r2SCAN, harmonic run on orthorhombic ordered Sc0.5Al0.5N (#33) finished: top of the phonon spectrum by r2SCAN = 843 cm⁻¹, lowest phonon among the waves that double the cell (negative if imaginary) by r2SCAN = 105 cm⁻¹, ratio of the lowest phonon gap's upper edge to its lower (1 if there is no gap) by r2SCAN = 1.04, harmonic heat capacity per volume at 298 K by r2SCAN = 2.306 MJ/(m³·K)
r2SCAN+rVV10 run on rhombohedral LaCsS2 (#166) finished: electron mass (in the ab plane) = 0.57 m_e, electron mass (along c) = 0.61 m_e
r2SCAN+rVV10 run on La7PS5 (Cmcm) finished: nearest neighbours (La–S) = 2.81 Å, nearest neighbours (La–P) = 2.94 Å
AM05+U run on orthorhombic PdNiRb2Cs2Se4 (#25) finished: electron effective mass = 0.69 m_e
TASK run on orthorhombic TlRb2I3 (#71) (remark: doubtful) finished: electron effective mass = 0.53 m_e
r2SCAN+U run on monoclinic FeCaO2Cl (#12), at 600 K finished: median speed (heat carriers along the best direction) = 2.3 km/s, median lifetime (heat carriers along the best direction) = 2.2 ps
r2SCAN+U run on trigonal MnCd2Rb3F9 (#164) finished: distance to the next valence band of its spin = 0.09 eV
HSEsol run on MgHgSn2P4 (I-4) finished: computed smallest direct gap = 1.237 eV
r2SCAN run on monoclinic NpMn2Ag2S6 (#12) finished: energy above hull = 26 meV/atom, cohesive energy = 4.06 eV/atom, density = 5.49 g/cm³
HSE06 run on hexagonal YRbSeS (#186) finished: computed least direct gap = 3.70 eV, computed band gap with spin-orbit coupling = 2.84 eV, computed least direct gap with spin-orbit coupling = 3.64 eV
TPSSh run on monoclinic ordered In0.5Al0.25Ga0.25P0.5Sb0.5 (#8) finished: computed smallest direct gap = 0.932 eV
r2SCAN with HSE06 band edges run on monoclinic TiMg3BaN4 (#8), Ba monovacancy (VBa), in the growth that favours it most finished: formation energy with Fermi level in mid gap = 2.45 eV